Computed values

Crystal & Symmetry & Theory & Result \\
\hline
O$_{8}$Ru$_{2}$Sr & #148 & r2SCAN meta-GGA & cell volume (hexagonal axes, Z = 3) 524.0 Å³ \\
BaMgAsO4F & C2/c & HSE06 hybrid DFT & volume of the unit cell 453.8 Å³; number of formula units Z 4; volume per atom 14.18 Å³ \\
TiW2 & I4/mmm & PET-OMAD-S (machine-learned potential) & cell volume V (Z = 2) 94.01 Å³; volume per atom 15.67 Å³ \\
KGeF6 & R-3m & r2SCAN meta-GGA & unit cell volume (hexagonal axes, Z = 3) 335.3 Å³ \\
Rh2NbIn & I4/mmm & r2SCAN meta-GGA & cell volume V (8 atoms) 128.2 Å³; volume per atom 16.03 Å³ \\
C$_{4}$H$_{4}$I$_{2}$ & #2 & rVV10 & conventional cell volume (20 atoms) 323.2 Å³ \\
Al4C2Sn & R3m & PET-MAD-S 1.6 (machine-learned potential) & unit cell volume (hexagonal axes) 316.8 Å³; number of atoms in the cell 21 \\
As$_{3}$Ga$_{2}$In$_{2}$P & #42 & r2SCAN meta-GGA & cell volume (32 atoms) 794.7 Å³; volume per atom 24.83 Å³ \\